Calculated properties

Formula & Symmetry & System & experiment & Functional & Remark & Result \\
\hline
chalcopyrite AgAlS$_{2}$ & - & - & refractive index = 2.3 (chalcopyrite) & r²SCAN & - & lowest optical phonon at the zone centre (negative if imaginary) 37.20 cm⁻¹; mean electronic relative permittivity 5.263; long-wavelength refractive index (mean over directions) 2.294; birefringence (extraordinary less ordinary index) -0.076 \\
Nd$_{3}$O$_{7}$Sb & #63 & - & - & r2SCAN shifted to the HSE06 gap & - & refractive index at 589 nm (along a) 1.99; refractive index at 589 nm (along b) 2.00; refractive index at 589 nm (along c) 2.00 \\
Fm$\bar{3}$m Ni(100) grown on P$\bar{4}$m2 AlGaAs$_{2}$(001) [zincblende (100)] & - & - & - & r2SCAN+rVV10 & - & shortest distance across 2.30 Å; interface dipole 0.398 eV \\
CdMg$_{2}$O$_{3}$ & #63 & - & - & r²SCAN & - & density 5.350 g/cm³; mean distance to the nearest neighbour 2.091 Å; lattice constant a 4.459 Å; lattice constant b 13.16 Å; lattice constant c 4.421 Å; mean distance from the Cd site to its 6 nearest neighbours 2.267 Å \\
B$_{2}$CrV & #38 & (001) in-plane biaxial strain of +0.75% & - & BLYP & - & density of states within about 0.2 eV of the Fermi level 0.573 states/eV per atom; mean Fermi velocity 3.414 10⁵ m/s \\
Ag$_{6}$Br$_{12}$Ni & #148 & - & - & HSE & - & sizes of the largest moments within atomic spheres (Ni) 1.61 μB \\
patronite VS4 & C2/c & (11-1) surface, ending in 2 S over S, from the bulk band edges & - & HSE & - & surface electron affinity 3.5 eV \\
Ge$_{3}$Si$_{2}$Sn$_{3}$ & #156 & - & - & SCAN+rVV10 & - & formation energy 0.1 eV per atom \\
BMgSc & #166 & - & - & r²SCAN & - & states at the Fermi level per eV per atom of its element (Sc 3d) 1.25; states at the Fermi level per eV per atom of its element (B 2p) 0.13 \\
Ca$_{2}$Na$_{3}$PaTe$_{6}$ & #12 & - & - & HSE & - & computed band gap 2.2 eV \\
N$_{2}$OZr$_{2}$ & #8 & - & - & r2SCAN shifted to the HSE06 gap & - & refractive index at long wavelengths 2.68; electronic permittivity 7.18; refractive index at 589 nm 2.83; birefringence at long wavelengths 0.127; birefringence at 589 nm 0.167; Abbe number 14 \\
IrO$_{6}$Sr$_{2}$Ta & #225 & - & - & r²SCAN & - & shear modulus 85.0 GPa; Young's modulus 223 GPa; Poisson ratio 0.31; density 8.42 g/cm³; hydrostatic bulk modulus 197 GPa; universal anisotropy index 1.3 \\
Hf6ZnSe2 & P-62m & - & - & r²SCAN & - & plasma frequency 2.36 eV; rms Fermi velocity 3.17 ×10⁵ m/s; resistivity times mean free path 30.0 ×10⁻¹⁶ Ω m²; lowest plasma frequency 2.29 eV; highest plasma frequency 2.49 eV; resistivity times mean free path along best axis 28.6 ×10⁻¹⁶ Ω m² \\
C$_{10}$H$_{4}$O$_{2}$S$_{4}$ & #2 & - & - & LDA & doubtful & hole mass (harmonic mean over directions) 3.553 m_e \\
CaNi$_{4}$O$_{8}$ & #166 & - & - & r2SCAN+rVV10 & - & largest spin moment on one atom 1.691 μB \\
Cd$_{2}$Na$_{3}$O$_{6}$Sb & #12 & - & - & r²SCAN & - & energy above hull 0.0 meV/atom; cohesive energy 3.75 eV/atom; density 5.64 g/cm³; formation energy with spin-orbit coupling -1.668 eV/atom \\